Computed values

Nb₀.₇₅Mo₀.₂₅Se₂ [#160], randomly mixed alloy | r²SCAN+rVV10 | ⟨dNN(Mo–Se)⟩ 2.55 Å | ⟨dNN(Nb–Se)⟩ 2.60 Å
tetragonal Cu₂InAlSe₄ [#82], Sn_{In} defect, in the growth environment that most promotes this defect | r²SCAN with HSE06 band edges | formation energy with the Fermi level at midgap 0.43 eV
triclinic NiSbF₅ [#2] | r²SCAN+U | energy above the ground-state hull 85 meV/atom | density ρ 4.68 g/cm3 | formation energy E_f calculated with spin–orbit coupling (SOC) -2.325 eV per atom
orthorhombic RhIrZn₆ [#25] | r2SCAN meta-GGA | plasma energy ħω_p 5.16 eV | vF,rms 6.28 ×10⁵ m/s | resistivity–mean free path product (ρλ) 12.2 ×10⁻¹⁶ Ω m² | lowest Drude plasma frequency 4.04 eV | largest principal plasma frequency 6.20 eV | ρλ product along the best axis 8.93 ×10⁻¹⁶ Ω m²
orthorhombic Be₂PN₃ [#36], V_{N} defect, at (0.16, 0.17, 0.38) on the 8b Wyckoff position | HSE06 hybrid DFT (remark: further charges may be stable) | (+3/+2) thermodynamic transition level above the valence band edge 0.52 eV | (+3/+2) thermodynamic transition level below the conduction band edge 5.80 eV | (+2/+1) thermodynamic transition level above the valence band edge 0.74 eV | (+2/+1) thermodynamic transition level below the conduction band edge 5.59 eV | (+1/-1) thermodynamic transition level above the valence band edge 4.59 eV | (+1/-1) thermodynamic transition level below the conduction band edge 1.74 eV
orthorhombic InSbS₃ [#62], S_{In} defect | r²SCAN+rVV10 with HSE06 band edges | zero-phonon energy for hole capture at a centre of charge 0 1.40 eV | lattice relaxation energy for hole capture by the 0 charge state 0.77 eV | average phonon energy for hole capture in charge state 0 15 meV | lower-bound estimate of the Huang–Rhys parameter S for hole trapping in charge state 0 50.0 | classical barrier ΔEb for non-radiative hole capture in the 0 charge state 0.13 eV | luminescence band maximum for radiative capture of a hole by the defect with charge 0 0.63 eV
CaAlAsO [P63mc], at 600 K | r2SCAN meta-GGA | median mean free path of heat-carrying phonons 15 nm | median group velocity of heat-carrying phonons 3.0 km s⁻¹ | median relaxation time of heat-carrying phonons 4.6 ps
Ni2Pt [Cmcm] | r2SCAN meta-GGA (remark: metallic, and in good metals electrons carry most of the heat) | Wiedemann–Franz estimate of the electron thermal conductivity in PBEsol at 300 K 170 W/m-K | K/μ 2.48 | longitudinal wave speed cL 5.00 km s⁻¹ | transverse sound velocity 2.56 km s⁻¹ | mean sound velocity vm 2.87 km s⁻¹ | Debye temperature (ΘD) 370 K | minimum lattice thermal conductivity 1.1 W/m-K